Computed values

titanium silicon carbide MAX phase by r2SCAN -> formation energy -0.9 eV per atom
B$_{4}$N$_{3}$P (P-6m2, #187) by LDA -> formation energy -0.5 eV per atom
Li$_{2}$CuSn (F-43m, #216) by PET-OMat-S (machine-learned potential) -> formation energy -0.3 eV per atom
Pb2CdF6 (Immm) by r2SCAN -> formation energy -2.5 eV per atom
GeCrTe$_{3}$ (R-3, #148), 2D sheet, 1 layer by PET-OMat-S+D3(BJ) (machine-learned potential) -> formation energy -0.1 eV per atom
Fe$_{2}$IrSi (F-43m, #216) by r2SCAN -> formation energy -0.4 eV per atom
ordered Cd$_{0.25}$Hg$_{0.75}$S (P-43m, #215) by PBE -> formation energy -0.3 eV per atom
Be$_{3}$Al$_{3}$C$_{3}$N (R-3m, #166) by r2SCAN -> formation energy -0.5 eV per atom
LaRhGe (Pnma) by r2SCAN -> formation energy -1.0 eV per atom
YH3 (P63/mmc) by r2SCAN+rVV10 -> formation energy -0.7 eV per atom [experiment: YH3 (hexagonal, P-3c1): formation enthalpy = -265.7 kJ/mol (298 K)]
KH$_{2}$PO$_{3}$S (Cm, #8) by r2SCAN0 -> formation energy -1.7 eV per atom
LaGaO3 (Imma) by r2SCAN -> formation energy -3.0 eV per atom
SrPtN (P4$_{2}$/mmc, #131) by rev-vdW-DF2 -> formation energy -0.8 eV per atom
Bi$_{3}$TeI$_{7}$ (P3m1, #156) by HSE06+D3 -> formation energy -0.4 eV per atom
kesterite Cu2CdGeS4 (I-4) by r2SCAN -> formation energy -0.5 eV per atom
Fe$_{7}$Ti$_{9}$O$_{24}$ (P1, #1) by r2SCAN+U+rVV10 -> formation energy -2.7 eV per atom
LiTaN$_{2}$ (P3m1, #156) by r2SCAN -> formation energy -1.2 eV per atom
RuMo$_{3}$N$_{4}$ (P-6m2, #187) by PBE (remark: doubtful: it includes the strain energy of another functional's geometry) -> formation energy -0.1 eV per atom
Ac$_{2}$InSe$_{4}$I (Pbam, #55) by r2SCAN -> formation energy -1.7 eV per atom
Hg$_{4}$O$_{2}$BrF (C2, #5) by r2SCAN+D4 -> formation energy -0.6 eV per atom
Rb₂AgInCl₆ double perovskite by HSEsol -> formation energy -1.5 eV per atom
Pt$_{2}$GeSiSe$_{2}$ (R3, #146) by r2SCAN+rVV10 -> formation energy -0.7 eV per atom
copper(I) chloride (Pm-3m, #221) by PET-MAD-S 1.6+D3(BJ) (machine-learned potential) -> formation energy -0.1 eV per atom [experiment: CuCl (F-43m): formation enthalpy = -137.3 kJ/mol (298 K)]
BaZn2Sb2 (Pnma) by r2SCAN+D3 -> formation energy -0.7 eV per atom
PbSnSe$_{2}$ (R-3m, #166) by PBEsol -> formation energy -0.5 eV per atom
Ta2CoSi2 (Immm) by PBE -> formation energy -0.6 eV per atom
Mo$_{2}$RuCu (P4mm, #99) by SCAN (remark: doubtful: it includes the strain energy of another functional's geometry) -> formation energy 0.2 eV per atom
yttrium dialuminide (P6$_{3}$/mmc, #194) by r2SCAN -> formation energy -0.6 eV per atom [experiment: YAl2 (Fd-3m): formation enthalpy = -151 kJ/mol (298 K)]
BaAlGeH (P3m1, #156) by r2SCAN -> formation energy -0.6 eV per atom
ordered In$_{0.25}$Ga$_{0.75}$Se (P3m1, #156) by PBE+D3 (remark: doubtful: it includes the strain energy of another functional's geometry) -> formation energy -0.6 eV per atom
gold(I) chloride (I4$_{1}$/amd, #141) by r2SCAN+D4 -> formation energy -0.3 eV per atom [experiment: formation enthalpy = -35 kJ/mol (298 K)]
In2SeS, sheet by AM05 -> formation energy -0.5 eV per atom